Computed values

- orthorhombic AgCuN2Sr4 (space group Amm2): DFT-r2SCAN cell volume 378.9 Å³, number of formula units Z 2
- cubic BiMg6NSb (space group F-43m): PET-OMat-S (machine-learned potential) unit cell volume (Z = 4) 733.4 Å³
- Hg2SeTe (space group P3m1): DFT (LDA) cell volume V 123.6 Å³, number of formula units Z 1
- tetragonal BaCoLaO4 (space group I4mm): DFT-r2SCAN volume of the unit cell (Z = 2) 199.0 Å³
- rhombohedral Li2NbO6Sb (space group R-3): MACE-MPA-0+D3(BJ) (machine-learned potential) volume of the conventional unit cell (hexagonal axes) 321.6 Å³, number of formula units Z 3, volume per atom 10.72 Å³
- monoclinic ordered Hf0.5Ti0.5Se2 (space group P2_1): SevenNet-0+D3(BJ) (machine-learned potential) conventional cell volume (12 atoms) 251.9 Å³
- monoclinic AlGaIn2O6 (space group Cm): DFT-PBE volume of the conventional unit cell 243.9 Å³, number of formula units Z 2
- vacancy-ordered double perovskite cesium hexachlorostannate: DFT-r2SCAN unit-cell volume 1151 Å³, number of atoms in the cell 36